Computed values

When a-Sn0.57Zn0.2Ga0.14Al0.09Ox is calculated with r2SCAN+rVV10 (remark: a learned potential made the glass), the mass density is 5.98 g/cc.

When Cu4MoO5 (I-4) is calculated with r2SCAN, the ρ is 5.25 g/cc, the energy relative to competing phases is 59 meV per atom and the cohesive energy (E_coh) is 4.63 eV per atom.

We ran r2SCAN+rVV10 on triclinic Au1 Ga1 S5 Zn3 (P1) and found that its ρ is 5.18 g/cc, its energy relative to competing phases is 61 meV per atom and its cohesive energy (E_coh) is 3.47 eV per atom.

We ran r2SCAN on tetragonal Hf1 Mn5 V4 (P4/mmm) and found that its ρ is 7.65 g/cc.

We ran PBEsol on tetragonal C2 Cu1 U1 (P4/nmm) and found that its ρ is 12.15 g/cc, its average nearest-neighbor distance ⟨dNN⟩ is 1.831 Å, its a is 3.468 Å, its c-axis lattice parameter is 7.403 Å and its average distance from the Cu site to its 4 nearest neighbors is 2.148 Å.

When tetragonal Ba1 Fe1 La1 O6 Ru1 (P-421m) is calculated with r2SCAN, the ρ is 7.035 g/cc, the average nearest-neighbor distance ⟨dNN⟩ is 2.116 Å, the a is 5.536 Å and the c-axis lattice parameter is 8.151 Å.

We ran r2SCAN on tetragonal B1 Ca2 Co14 (P42/mnm) and found that its ρ is 7.06 g/cc, its cohesive energy (E_coh) is 4.51 eV per atom and its D(EF) is 0.59 per eV per atom.

We ran r2SCAN on orthorhombic Ga3 O4 (Pnnm) and found that its ρ is 5.68 g/cc, its energy relative to competing phases is 14 meV per atom and its cohesive energy (E_coh) is 4.82 eV per atom.

We ran r2SCAN on Fe2CoPd (Fm-3m) and found that its ρ is 8.98 g/cc, its energy relative to competing phases is 170 meV per atom, its cohesive energy (E_coh) is 4.54 eV per atom and its D(EF) is 1.27 per eV per atom.

When a-In0.32Sn0.28Zn0.2Zr0.2Ox is calculated with r2SCAN+rVV10 (remark: a learned potential made the glass), the mass density is 6.31 g/cc.

We ran r2SCAN on Ba3Tm4O9 (R32) and found that its ρ is 7.85 g/cc and its energy relative to competing phases is 10 meV per atom.

When rhombohedral F7 P1 Si1 (R3m) is calculated with r2SCAN+rVV10, the ρ is 2.21 g/cc, the energy relative to competing phases is 26 meV per atom and the cohesive energy (E_coh) is 4.61 eV per atom.